DFT results

formula  symmetry  theory  remark  result
AlHS₂  Pna2₁  DFT (r2SCAN)  -  magnetic moment per formula unit 0.00 μB
Cs₆STe₂  P3̄1m  r²SCAN+rVV10  -  magnetic moment per formula unit 0.00 μB
CaGeSr  Pnma  DFT (r2SCAN)  -  net magnetic moment 0.00 μB per formula unit
Al₂LuO₆Sc  Pmc2₁  DFT (r2SCAN)  -  magnetic moment 0.00 μB/formula unit
Br₆CuFeK₂  P4/mmm  MS2  another spin order may be lower  net moment per formula unit 3.18 μB
Li2CO3  C2  DFT (r2SCAN)  -  magnetic moment per formula unit 0.00 μB
CoO₄Pr₂  Cmce  r²SCAN+U  4f moments left out  total magnetic moment 0.00 μB per formula unit
Ca₃Ge₆Pd₂₀  Fm3̄m  DFT (r2SCAN)  -  total spin moment per formula unit 0.00 μB
Mn₂O₈Se₃  C2/c  DFT (r2SCAN)  -  net magnetic moment 0.00 μB per formula unit
CdF₃K  R3̄c  vdW-DF3-opt2  -  magnetic moment 0.00 μB/formula unit
LaRh3B2  P6/mmm  DFT-PBEsol  -  total magnetic moment per formula unit 0.00 μB
O₂Tb₂Te  I4/mmm  DFT (LDA)  other calculations of this phase find no net moment  total magnetization 12.0 μB per formula unit